Calculations on a cadmium vacancy (V_Cd) in Be1 Cd4 S5 (I4̄) (in the growth regime where the defect forms most readily) with r2SCAN with HSE06 band edges (remark: further charges may be stable) yield a defect formation energy at mid-gap of 1.96 eV.
Calculations on Cl on O's site in Pr2(HPO3)3·H2O (P21/c) (site 4e at 0.34 0.12 0.8, in equilibrium with the phases into which the crystal would decompose) with r2SCAN with HSE06 band edges yield a defect formation energy at mid-gap of 1.04 eV.
Calculations on antisite aluminum on the silicon sublattice (Al_Si) in spodumene (LiAlSi₂O₆) (in the growth regime where the defect forms most readily) with r2SCAN with HSE06 band edges yield a defect formation energy at mid-gap of 0.05 eV.
Calculations on chromium replacing lithium (Cr_Li) in In2 Li2 Se6 Si1 (Cc) (4a position (0, 0.1, 0), optimal growth conditions for forming this defect) with r2SCAN+rVV10 with HSE06 band edges yield a defect formation energy at mid-gap of 0.97 eV.